We ran LDA on HgCd2S3 (#156) and found that its unit cell volume is 147.1 Å³ and its number of formula units Z is 1.
We ran OFR2 on PdNi3V2 (#25) and found that its unit-cell volume (6 atoms) is 70.81 Å³.
We ran r²SCAN on AlInCu2S4 (#82) and found that its conventional cell volume is 315.8 Å³ and its number of formula units Z is 2.
We ran GGA-PBEsol on ZrRu2TaN4 (P2/m) and found that its volume of the unit cell is 81.10 Å³ and its number of formula units Z is 1.
We ran MACE-MPA-0 (machine-learned potential) on C1b SnPtMn and found that its cell volume V (12 atoms) is 245.7 Å³.
When chalcopyrite InCuS2 is calculated with GGA-PBEsol, the unit cell volume is 332.5 Å³ and the number of atoms in the cell is 16.
When W4SeS7 (R3m) is calculated with LDA, the cell volume (hexagonal axes) is 630.2 Å³ and the number of formula units Z is 3.
We ran r²SCAN on Pd4LiH4 (#87) and found that its cell volume is 169.6 Å³ and its number of formula units Z is 2.
We ran r2SCAN+rVV10 on α-GeSe (#62) and found that its unit cell volume (Z = 4) is 190.2 Å³ and its volume per atom is 23.77 Å³.
When ReTi3B6 (#38) is calculated with r²SCAN, the cell volume (20 atoms) is 181.4 Å³ and the volume per atom is 9.070 Å³.
We ran GGA-PBEsol on NbTaO5 (#107) and found that its cell volume V is 263.4 Å³ and its number of atoms in the cell is 14.
When rutile SnO2 (P42/mnm) is calculated with rigid-ion Morse (force field), the unit cell volume (6 atoms) is 71.80 Å³.
When SnMg2Ge2O8 (#12) is calculated with GGA-PBEsol, the volume of the conventional unit cell is 286.0 Å³ and the number of formula units Z is 2.
When Y4Rh4Pb3Si (I4mm) is calculated with GGA-PBEsol, the cell volume is 515.9 Å³ and the number of atoms in the cell is 24.
We ran LDA on In2YCsCl6 (#146) (remark: doubtful: it relaxed to a cell whose proportions differ from the given one's by over 8%) and found that its unit cell volume (hexagonal axes) is 908.9 Å³ and its number of formula units Z is 3.
When CuRu4Ta3 (#47) is calculated with r²SCAN, the unit-cell volume is 120.1 Å³ and the number of atoms in the cell is 8.